Calculated properties

r²SCAN+rVV10 gives Cs4PrAc3S8 [R-3m] a distance to the next valence band of 0.00 eV.
r²SCAN+rVV10 gives AgTlAt2 [No. 140] a distance to the next valence band of 0.24 eV.
r²SCAN+rVV10 predicts that RbCdRhCl6 [P312] has a distance to the next valence band of 0.00 eV.
r²SCAN+rVV10 gives oxammite ((NH4)2C2O4·H2O) a distance to the next valence band of 0.00 eV.
r²SCAN+rVV10 gives C17H22N2O2 [No. 1] a distance to the next valence band of 0.34 eV.
r²SCAN+rVV10 predicts that RbK2AsBr6 [R3] has a distance to the next valence band of 0.42 eV.
r²SCAN+rVV10 predicts that C24H27NO6 [No. 1] has a distance to the next valence band of 0.50 eV.
r2SCAN meta-GGA gives Li4PtTiO6 [No. 5] a distance to the next valence band of 0.29 eV.
r2SCAN meta-GGA gives Li2CeN2 [No. 164] a distance to the next valence band of 0.71 eV.
r2SCAN meta-GGA gives CsCd(NO2)3 [No. 146] a distance to the next valence band of 0.00 eV.
r²SCAN+rVV10 gives Rb6ICl5 [No. 12] a distance to the next valence band of 0.00 eV.
r2SCAN meta-GGA gives Li2GeV2SiO10 [No. 6] a distance to the next valence band of 0.48 eV.